First-principles data

1. TiRhSn in P63/mmc: r2SCAN meta-GGA colour CIELAB (L*) 76, colour CIELAB (a*) 3, colour CIELAB (b*) 3, colour CIELAB (C*) 4
2. LaNiPdP₂ in P4/nmm, no. 129: r2SCAN meta-GGA colour CIELAB (L*) 72, colour CIELAB (a*) 4, colour CIELAB (b*) 2, colour CIELAB (C*) 5
3. Y2Sb2O in C2/m: r²SCAN+rVV10 colour CIELAB (L*) 67, colour CIELAB (a*) -1, colour CIELAB (b*) -2, colour CIELAB (C*) 2
4. Sr₂CuGa₃Sn₄ in P4̄m2, no. 115: r2SCAN meta-GGA colour CIELAB (L*) 82, colour CIELAB (a*) 1, colour CIELAB (b*) 2, colour CIELAB (C*) 2
5. Sr₃Pd₄Zn₄ in Immm, no. 71: r2SCAN meta-GGA colour CIELAB (L*) 83, colour CIELAB (a*) -4, colour CIELAB (b*) 10, colour CIELAB (C*) 10
6. FeCuGe in P4/nmm, no. 129: r2SCAN meta-GGA colour CIELAB (L*) 77, colour CIELAB (a*) 1, colour CIELAB (b*) -3, colour CIELAB (C*) 3
7. RhPtIn₂ in P4/mmm, no. 123: r2SCAN meta-GGA colour CIELAB (L*) 75, colour CIELAB (a*) -3, colour CIELAB (b*) 7, colour CIELAB (C*) 8
8. GdThPd₂ in Amm2, no. 38: r2SCAN meta-GGA colour CIELAB (L*) 75, colour CIELAB (a*) -1, colour CIELAB (b*) 5, colour CIELAB (C*) 5
9. RhZn₂ in Fddd, no. 70: r2SCAN meta-GGA colour CIELAB (L*) 79, colour CIELAB (a*) 0.00, colour CIELAB (b*) 6, colour CIELAB (C*) 6
10. Nb₂Se₃ in P2₁/m, no. 11: r2SCAN meta-GGA colour CIELAB (L*) 68, colour CIELAB (a*) 1, colour CIELAB (b*) 0.00, colour CIELAB (C*) 1
11. LaPd₃Au₂ in P6/mmm, no. 191: r2SCAN meta-GGA colour CIELAB (L*) 81, colour CIELAB (a*) -1, colour CIELAB (b*) 3, colour CIELAB (C*) 3
12. Hf₃Tc₂In in P4/mmm, no. 123: r2SCAN meta-GGA colour CIELAB (L*) 78, colour CIELAB (a*) 0.00, colour CIELAB (b*) -1, colour CIELAB (C*) 1
13. Y₂Pd₅Ag in I4/mmm, no. 139: r2SCAN meta-GGA colour CIELAB (L*) 79, colour CIELAB (a*) -2, colour CIELAB (b*) -2, colour CIELAB (C*) 3
14. LaZn11Ga in C2/m: r2SCAN meta-GGA colour CIELAB (L*) 89, colour CIELAB (a*) -1, colour CIELAB (b*) 1, colour CIELAB (C*) 2
15. Ti₂VMo in Fm3̄m, no. 225: r2SCAN meta-GGA colour CIELAB (L*) 77, colour CIELAB (a*) 1, colour CIELAB (b*) 0.00, colour CIELAB (C*) 1
16. Fe5ZnGa2 in I4/mmm: r2SCAN meta-GGA colour CIELAB (L*) 80, colour CIELAB (a*) 0.00, colour CIELAB (b*) 4, colour CIELAB (C*) 4
17. Y6PdSe2S3 in C2/m: r2SCAN meta-GGA colour CIELAB (L*) 72, colour CIELAB (a*) 5, colour CIELAB (b*) 26, colour CIELAB (C*) 26
18. Lu₅NiPb₃ in P6₃/mcm, no. 193: r2SCAN meta-GGA colour CIELAB (L*) 76, colour CIELAB (a*) 4, colour CIELAB (b*) -3, colour CIELAB (C*) 5
19. YZrNi₂P₂ in P6₃/mmc, no. 194: r2SCAN meta-GGA colour CIELAB (L*) 68, colour CIELAB (a*) 5, colour CIELAB (b*) -4, colour CIELAB (C*) 6
20. Ba2Mg2Zn15 in R-3m: r2SCAN meta-GGA colour CIELAB (L*) 89, colour CIELAB (a*) 0.00, colour CIELAB (b*) 0.00, colour CIELAB (C*) 0.00
21. SrRuIn₄ in Cmcm, no. 63: r2SCAN meta-GGA colour CIELAB (L*) 82, colour CIELAB (a*) -1, colour CIELAB (b*) 3, colour CIELAB (C*) 3
22. Pa₃Ru₂RhGa₃ in P6̄2m, no. 189: r2SCAN meta-GGA colour CIELAB (L*) 77, colour CIELAB (a*) 0.00, colour CIELAB (b*) -1, colour CIELAB (C*) 1
23. MgZnAl₂ in I4̄m2, no. 119: r2SCAN meta-GGA colour CIELAB (L*) 94, colour CIELAB (a*) -1, colour CIELAB (b*) 0.00, colour CIELAB (C*) 1
24. Mg₂PtCu in I4̄m2, no. 119: r2SCAN meta-GGA colour CIELAB (L*) 80, colour CIELAB (a*) 6, colour CIELAB (b*) 9, colour CIELAB (C*) 11